Calculated properties

Q: What does MACE-MPA-0 (machine-learned potential) give for Pt2Cu2InSn (space group I4mm) (remark: without LO-TO splitting)?
A: The highest-frequency Γ mode without LO–TO splitting is 182 cm⁻¹.

Q: What does HSE06+D3 give for lead diselenide (space group P-3m1)?
A: The formation enthalpy is -0.09 eV per atom.

Q: What does r²SCAN+U+rVV10 give for CsZn2MnI8 (space group R-3)?
A: The n(I 5p) per atom summed over filled states is 5.5 and the EF-referenced center of mass of the occupied I 5p partial DOS is -1.57 eV.

Task: estimate the r2SCAN result for LaTiRh (space group P4/nmm).
Answer: λ at the reflectance dip 630 nm and reflectivity at the dip 47 %

Q: What does r2SCAN give for Ce2AsON (space group P3m1)?
A: The E above hull is 0.0 meV/atom, the cohesive energy per atom is 5.95 eV per atom and the theoretical density is 6.91 g cm⁻³.

Task: estimate the HSE06 result for cubic zirconium oxide sulfide.
Answer: calculated band-gap energy 3.52 eV

Q: What does r2SCAN give for Ca3PdPt8 (space group R-3m)?
A: The formation enthalpy is -0.78 eV per atom.

Q: What does HSE06 give for Ti_i in glassy La40O60 (remark: this method missed its lab check; a learned potential made the glass)?
A: The standard deviation of the vertical +3 → +4 trap level above the valence band edge, taken over sites is 0.26 eV and the standard deviation of the vertical +1 → +2 trap level above the valence band edge, taken over sites is 0.24 eV.

Task: estimate the r2SCAN result for YWN3 (space group Ama2).
Answer: powder d_eff 11.3 pm/V, max. d_SHG (all polarizations parallel) 17.1 pm/V and Miller's delta 0.060 pm/V

Task: estimate the r2SCAN result for Mg12In5Bi2 (space group C2/m).
Answer: (ρλ)_max (worst transport axis) 24.2 ×10⁻¹⁶ Ω m²

Q: What does r²SCAN+rVV10 give for RbHg2Se2I (space group Cmcm)?
A: The formation enthalpy is -0.66 eV per atom.

Q: What does HSE06 give for C14H34CuN4O18S2 (space group P-1)?
A: The magnitude of the largest Cu magnetic moment within atomic spheres is 0.80 μ_B.

Q: What does r2SCAN give for La3Cu4Sn2Ge2 (space group Immm)?
A: The unscreened Drude plasma energy is 2.66 eV, the minimum principal-axis bare plasma energy ħω_p,min is 2.17 eV, the ħω of the lowest plasmon is 13.64 eV, the solar absorptivity of the opaque material is 50 %, the visible transmittance T_vis at a film thickness of 10 nm is 24 % and the hyperbolic window width is 0.00 eV.

Q: What does r²SCANh give for CdZnSi2P4 (space group I-4)?
A: The calculated band-gap energy is 2.18 eV.

Q: What does r2SCAN give for Vac_Sr[0] in SrMg2In6 (space group Immm) (cell size N_atoms = 36)?
A: The average outward breathing displacement of the defect's nearest neighbours is -0.050 Å and the largest displacement magnitude among host-lattice atoms is 0.153 Å.

Q: What does r²SCAN+rVV10 give for YGaTe2 (space group R-3m)?
A: The bulk modulus B is 35 GPa.